{"formula": "HfNiSi", "sg": "Pnma", "xc": "r2SCAN", "imaginary part of the dielectric constant due to interband transitions at 3 eV": 15, "imaginary part of the dielectric constant due to interband transitions at 5 eV": 9.1}
{"formula": "Au1 Ir1 S3 Sn1 (001) surface", "sg": "Cmcm, #63", "case": "terminated by AuSnS over S", "xc": "r2SCAN", "work function Φ [eV]": 4.54}
{"formula": "Bi1 Te3 Zr4 (10-13) surface", "sg": "P-6m2, #187", "xc": "r2SCAN+D4", "surface energy per unit area [J m⁻²]": 1.17}
{"formula": "Hf3 N6 Ti2 V1", "sg": "P3m1, #156", "case": "Va_N^{0} center (site 4 of 6), 48-atom cell", "xc": "r2SCAN+rVV10", "spin polarization ratio near the Fermi energy [%]": 25.79, "largest local spin magnetic moment μ_spin [Bohr magnetons]": 1.601}
{"formula": "C1 P1 Ru2 Y1", "sg": "Cmcm, #63", "xc": "SOGGA", "theoretical energy band gap [eV]": 0.00}
{"formula": "Al3 Rh1 Ru2", "sg": "P4/mmm, #123", "xc": "r2SCAN+rVV10", "theoretical energy band gap [eV]": 0.00}
{"formula": "Co5 Fe4", "sg": "I4/mmm, #139", "case": "Mn_Fe center, 1 in 12", "xc": "r2SCAN", "lattice parameter along the a axis [Å]": 8.519, "cell length c [Å]": 2.834, "average of the 8 shortest interatomic distances from the doping site [Å]": 2.485, "ΔV_atom/V_atom [%]": 0.470}
{"formula": "Pm-3m ScPd3(100) on Pa-3 RuS2(100)", "xc": "r2SCAN+rVV10", "shortest film–substrate distance [Å]": 2.36, "interfacial dipole [eV]": -0.40}